Calculated properties

strontium nickel beryllium silicide SrNi4BeSi3 (Cmcm, orthorhombic) by r²SCAN => bulk modulus 133 GPa
intermetallic AgAuZnAl (F-43m, cubic) by r²SCAN => electrons per atom (filled shells, Ag 4d) 9.8, band centre from the Fermi level (filled shells, Ag 4d) -6.04 eV, electrons per atom (filled shells, Au 5d) 9.7, band centre from the Fermi level (filled shells, Au 5d) -5.83 eV, electrons per atom (filled shells, Zn 3d) 10, band centre from the Fermi level (filled shells, Zn 3d) -8.26 eV
nickel rhodium boride NiRh3B2 (Ibam, orthorhombic) by r²SCAN => volume 11.3 Å³/atom
Pb2Se3 (R-3c), +1% biaxial strain in the (0001) plane by TPSS => density of states within about 0.2 eV of the Fermi level 0.843 states/eV per atom